Computed values

Within r²SCAN, WFeGe (F-43m) is found to have a convex hull distance ΔE_hull of 75 meV per atom, an E_coh per atom of 5.46 eV atom⁻¹, a theoretical density of 11.88 g/cc and a formation energy with SOC of 0.060 eV atom⁻¹.
Within r²SCAN+rVV10, PtPoBr2 (P21/m) is found to have a convex hull distance ΔE_hull of 0.0 meV per atom, an E_coh per atom of 3.30 eV atom⁻¹, a theoretical density of 8.73 g/cc and a formation energy with SOC of -0.332 eV atom⁻¹.
SrZn2Br6 (C2/c) was studied in r²SCAN+rVV10, where its convex hull distance ΔE_hull equals 47 meV per atom, its E_coh per atom equals 3.01 eV atom⁻¹ and its theoretical density equals 4.06 g/cc.
Cs2Sb4S7 (P21/c) was studied in r²SCAN+rVV10, where its convex hull distance ΔE_hull equals 0.0 meV per atom, its E_coh per atom equals 3.32 eV atom⁻¹, its theoretical density equals 4.14 g/cc and its formation energy with SOC equals -0.681 eV atom⁻¹.
Within r²SCAN+rVV10, C6H8CaO7 (C2/m) is found to have a convex hull distance ΔE_hull of 164 meV per atom, an E_coh per atom of 4.95 eV atom⁻¹ and a theoretical density of 1.85 g/cc.
Within r²SCAN, Ba3SrAg (P21/m) is found to have a convex hull distance ΔE_hull of 47 meV per atom, an E_coh per atom of 2.23 eV atom⁻¹ and a theoretical density of 3.74 g/cc.
Within r²SCAN+rVV10, C18H12CuN2O2 (P21/c) is found to have a convex hull distance ΔE_hull of 205 meV per atom, an E_coh per atom of 5.40 eV atom⁻¹ and a theoretical density of 1.79 g/cc.
As measured, CsUVO6 (P21/c) has a density of 5.51 g/cm³ (margaritasite). CsUVO6 (P21/c) was studied in r²SCAN, where its convex hull distance ΔE_hull equals 0.0 meV per atom, its E_coh per atom equals 6.04 eV atom⁻¹, its theoretical density equals 5.42 g/cc and its formation energy with SOC equals -2.958 eV atom⁻¹.